Simulation summary

compound; symmetry; functional; remark; result
AgZnAsS₃; Cc; r2SCAN meta-GGA; signs depend on the cell's orientation; "r33 (electronic contribution) 1.81 pm/V; r42 (electronic contribution) 0.21 pm/V; r31 (electronic contribution) -0.28 pm/V; r11 (electronic contribution) -1.45 pm/V; r62 (electronic contribution) 1.64 pm/V; r21 (electronic contribution) 1.60 pm/V"
CdP2; I4122; r2SCAN meta-GGA; signs depend on the cell's orientation; r41 (electronic contribution) 0.00 pm/V
Ag2CdGeS4; I-42m; r2SCAN meta-GGA; signs depend on the cell's orientation; "r41 (electronic contribution) 1.36 pm/V; r63 (electronic contribution) 1.44 pm/V"
YCuTe₂; P3m1; r2SCAN and r2SCAN+rVV10; signs depend on the cell's orientation; "r22 (electronic contribution) -1.73 pm/V; r33 (electronic contribution) 2.03 pm/V; r51 (electronic contribution) 0.64 pm/V; r13 (electronic contribution) 0.63 pm/V"
hexagonal gallium(III) nitride; -; r2SCAN meta-GGA; signs depend on the cell's orientation; "r33 (electronic contribution) -0.46 pm/V; r13 (electronic contribution) 0.32 pm/V; r51 (electronic contribution) 0.31 pm/V"
AlSiCN; P3m1; r2SCAN meta-GGA; signs depend on the cell's orientation; "r33 (electronic contribution) -0.22 pm/V; r22 (electronic contribution) 0.53 pm/V; r13 (electronic contribution) -0.26 pm/V; r51 (electronic contribution) -0.26 pm/V"
LiZnPO4; Pna21; r2SCAN meta-GGA; signs depend on the cell's orientation; "r23 (electronic contribution) -0.43 pm/V; r51 (electronic contribution) 0.38 pm/V; r42 (electronic contribution) -0.43 pm/V; r13 (electronic contribution) 0.37 pm/V; r33 (electronic contribution) 0.02 pm/V"
Ba₃As₂P; P6̄2m; r2SCAN and r2SCAN+rVV10; signs depend on the cell's orientation; r11 (electronic contribution) 0.28 pm/V
CaBi₂HfO₆; R3; r2SCAN meta-GGA; signs depend on the cell's orientation; "r33 (electronic contribution) -0.87 pm/V; r13 (electronic contribution) -1.07 pm/V; r51 (electronic contribution) -1.13 pm/V; r22 (electronic contribution) -0.42 pm/V; r41 (electronic contribution) 0.00 pm/V; r11 (electronic contribution) -0.32 pm/V"
Cu₂SiS₃; Cmc2₁; r2SCAN meta-GGA; signs depend on the cell's orientation; "r51 (electronic contribution) 0.54 pm/V; r33 (electronic contribution) 0.06 pm/V; r13 (electronic contribution) 0.58 pm/V; r42 (electronic contribution) 0.04 pm/V; r23 (electronic contribution) 0.04 pm/V"
Ag₂HgSiSe₂S₂; C2; r2SCAN meta-GGA; signs depend on the cell's orientation; "r43 (electronic contribution) 3.99 pm/V; r32 (electronic contribution) 4.07 pm/V; r22 (electronic contribution) 3.83 pm/V; r52 (electronic contribution) 1.90 pm/V; r41 (electronic contribution) 1.65 pm/V; r63 (electronic contribution) 1.82 pm/V"
lisitsynite (KSi₂BO₆); -; r2SCAN meta-GGA; signs depend on the cell's orientation; "r52 (electronic contribution) 0.10 pm/V; r41 (electronic contribution) 0.10 pm/V; r63 (electronic contribution) 0.10 pm/V"
Ca₃ZnGe₅O₁₄; P321; r2SCAN meta-GGA; signs depend on the cell's orientation; "r11 (electronic contribution) 0.55 pm/V; r41 (electronic contribution) 0.00 pm/V"
Li₂SnSe₃; Cc; r2SCAN and r2SCAN+rVV10; signs depend on the cell's orientation; "r33 (electronic contribution) -4.12 pm/V; r11 (electronic contribution) -1.28 pm/V; r53 (electronic contribution) -1.18 pm/V; r13 (electronic contribution) 0.67 pm/V; r21 (electronic contribution) 0.40 pm/V; r42 (electronic contribution) 0.98 pm/V"
niocalite Ca₇NbSi₄O₁₇F; -; r2SCAN meta-GGA; signs depend on the cell's orientation; "r51 (electronic contribution) -0.03 pm/V; r11 (electronic contribution) -0.07 pm/V; r31 (electronic contribution) -0.07 pm/V; r53 (electronic contribution) -0.07 pm/V; r21 (electronic contribution) -0.05 pm/V; r23 (electronic contribution) 0.07 pm/V"
Sm₃WO₆(BO₃); P6₃; r2SCAN meta-GGA; signs depend on the cell's orientation; "r33 (electronic contribution) 0.28 pm/V; r41 (electronic contribution) 0.00 pm/V; r51 (electronic contribution) -0.07 pm/V; r13 (electronic contribution) -0.07 pm/V"
hexagonal K2SiF6; P63mc; r2SCAN meta-GGA; signs depend on the cell's orientation; "r13 (electronic contribution) -0.06 pm/V; r51 (electronic contribution) -0.06 pm/V; r33 (electronic contribution) 0.06 pm/V"
Ga₅P₃Se₃; Pmm2; r2SCAN meta-GGA; signs depend on the cell's orientation; "r51 (electronic contribution) 2.62 pm/V; r13 (electronic contribution) 2.61 pm/V; r42 (electronic contribution) -2.59 pm/V; r23 (electronic contribution) -2.58 pm/V; r33 (electronic contribution) 0.60 pm/V"
Cd5(BO3)3F; Cm; r2SCAN meta-GGA; signs depend on the cell's orientation; "r13 (electronic contribution) 0.39 pm/V; r11 (electronic contribution) 0.55 pm/V; r33 (electronic contribution) -0.04 pm/V; r42 (electronic contribution) -0.56 pm/V; r31 (electronic contribution) 0.30 pm/V; r21 (electronic contribution) -0.74 pm/V"
ordered ZnSnAs₀.₅P₁.₅; C2; r2SCAN meta-GGA; signs depend on the cell's orientation; "r12 (electronic contribution) -2.75 pm/V; r61 (electronic contribution) -2.80 pm/V; r32 (electronic contribution) 2.52 pm/V; r43 (electronic contribution) 2.48 pm/V; r41 (electronic contribution) 2.11 pm/V; r52 (electronic contribution) 2.10 pm/V"
cadmium sulphide; P6₃mc; r2SCAN and r2SCAN+rVV10; signs depend on the cell's orientation; "r33 (electronic contribution) -2.06 pm/V; r13 (electronic contribution) 1.08 pm/V; r51 (electronic contribution) 1.08 pm/V"
ZnO; P3m1; r2SCAN meta-GGA; signs depend on the cell's orientation; "r33 (electronic contribution) -4.81 pm/V; r13 (electronic contribution) 2.18 pm/V; r51 (electronic contribution) 2.17 pm/V; r22 (electronic contribution) 1.93 pm/V"
MnAlSi; I4mm; r2SCAN meta-GGA; signs depend on the cell's orientation; "r33 (electronic contribution) -0.81 pm/V; r51 (electronic contribution) 0.08 pm/V; r13 (electronic contribution) 0.08 pm/V"
ordered MgSn₀.₅Ge₀.₅P₂; I4̄; r2SCAN meta-GGA; signs depend on the cell's orientation; "r63 (electronic contribution) -3.62 pm/V; r41 (electronic contribution) -3.36 pm/V; r51 (electronic contribution) 0.46 pm/V; r13 (electronic contribution) 0.49 pm/V"
Ba3Sr9Al4O16F4; P422; r2SCAN meta-GGA; signs depend on the cell's orientation; r41 (electronic contribution) 0.00 pm/V
Y₃AlSe₆; Cmc2₁; r2SCAN and r2SCAN+rVV10; signs depend on the cell's orientation; "r33 (electronic contribution) 1.05 pm/V; r23 (electronic contribution) -0.78 pm/V; r42 (electronic contribution) -0.76 pm/V; r51 (electronic contribution) -0.64 pm/V; r13 (electronic contribution) -0.63 pm/V"